1. tetragonal Sc3Pt2Zn [P4/mmm]: DFT (PBEsol) unit cell volume 104.8 Å³, number of atoms in the cell 6
2. tetragonal diiron arsenide (Fe2As) [P4/nmm]: DFT (PBE) volume of the conventional unit cell (6 atoms) 76.86 Å³
3. tetragonal V4CrSe4 [I4/m]: r2SCAN meta-GGA unit-cell volume 306.9 Å³, number of atoms in the cell 18, volume per atom 17.05 Å³
4. orthorhombic Ni3Zn3GaPb [Amm2]: DFT (PBEsol) unit-cell volume (Z = 2) 222.1 Å³
5. Cs3RbMn2I8 [P-3m1]: r²SCAN+U+rVV10 unit cell volume 694.4 Å³, number of atoms in the cell 14
6. monoclinic SnPt2S6 [C2/m]: rev-vdW-DF2 cell volume (Z = 2) 374.6 Å³, volume per atom 20.81 Å³
7. orthorhombic MgPt2Si2 [Cmcm]: r2SCAN meta-GGA cell volume V (20 atoms) 328.6 Å³
8. triclinic BaRuO4F [P-1]: r2SCAN meta-GGA unit-cell volume 232.0 Å³, number of atoms in the cell 14
9. monoclinic Sc6GeC [P2/m]: DFT (PBEsol) unit cell volume (Z = 1) 171.8 Å³
10. orthorhombic Pt3Ni3Al2 [Pmmm]: EAM (force field) volume of the conventional unit cell 107.4 Å³, number of formula units Z 1
11. orthorhombic BeZnPoTe [Pmn21]: r²SCAN+rVV10 unit cell volume 211.4 Å³, number of atoms in the cell 8, volume per atom 26.43 Å³
12. hexagonal CaZnOTe [P63mc]: DFT (PBEsol) unit cell volume (Z = 2) 166.9 Å³
13. SrRuCdH6 [Cm]: r2SCAN meta-GGA conventional cell volume 200.7 Å³, number of atoms in the cell 18, volume per atom 11.15 Å³
14. GaAlSb2 [P21/m]: PET-MAD-S 1.6+D3(BJ) (machine-learned potential) cell volume V 231.5 Å³, number of formula units Z 2
15. AgTaAs2 [R-3m]: DFT (PBEsol) unit-cell volume (hexagonal axes, Z = 3) 217.0 Å³
16. orthorhombic CsErZnSe3 [Cmcm]: r²SCAN0 cell volume V 718.8 Å³, number of formula units Z 4
17. MgTi2Ir [Fm-3m]: r²SCAN+SOC cell volume V (16 atoms) 254.5 Å³
18. InGaAl5Sb7 [R3m]: DFT (PBEsol) unit cell volume (hexagonal axes, 42 atoms) 1252 Å³
19. monoclinic HgCd3SSe3 [Cm]: Stillinger-Weber (force field) unit cell volume 432.8 Å³, number of formula units Z 2
20. RbPbMoO5 [C2/c]: r2SCAN meta-GGA volume of the unit cell 603.5 Å³, number of formula units Z 4
21. orthorhombic cerium tritelluride (CeTe3) [Cmcm]: r²SCAN+rVV10 volume of the unit cell 503.7 Å³, number of atoms in the cell 16
22. MgAl2O4 [Imma]: r²SCANh volume of the unit cell (Z = 4) 257.6 Å³, volume per atom 9.200 Å³
23. orthorhombic Cs4MgIn2As4 [Pccm]: r2SCAN meta-GGA cell volume 829.0 Å³, number of atoms in the cell 22, volume per atom 37.68 Å³
24. tetragonal Ba2ScMoO6 [I4/mmm]: r²SCAN+U conventional cell volume (Z = 2) 275.6 Å³